Simulation summary

With PBE+D3, we obtain for GaP (space group R-3m) a cell volume (hexagonal axes) of 252.3 Å³ and a number of formula units Z of 6.
With DFT (LDA), we obtain for Ga2 Ge2 Te5 (space group P-3m1) a cell volume V (Z = 1) of 232.4 Å³ and a volume per atom of 25.82 Å³.
With DFT-r2SCAN, we obtain for TaMnAl (space group Imma) a unit-cell volume of 179.6 Å³ and a number of atoms in the cell of 12.
Calculations on I1 Nb1 O6 Tl2 (space group R3m) with DFT-r2SCAN yield a volume of the unit cell (hexagonal axes, Z = 3) of 479.4 Å³.
With DFT-PBEsol, we obtain for Au1 Br2 I1 Rb1 (space group P-1) a unit cell volume of 347.5 Å³, a number of atoms in the cell of 10 and a volume per atom of 34.75 Å³.
With DFT-PBEsol, we obtain for SnO<sub>2</sub> (stannic oxide) (space group P3<sub>2</sub>21) a cell volume V (Z = 3) of 150.1 Å³ and a volume per atom of 16.67 Å³.
Calculations on Ga3 S2 Se1 (space group C2/m) with DFT-r2SCAN yield a volume of the unit cell (Z = 4) of 779.8 Å³ and a volume per atom of 32.49 Å³.
With SevenNet-0 (machine-learned potential), we obtain for Al3 As5 In2 (space group R3m) a cell volume (hexagonal axes) of 775.6 Å³ and a number of formula units Z of 3.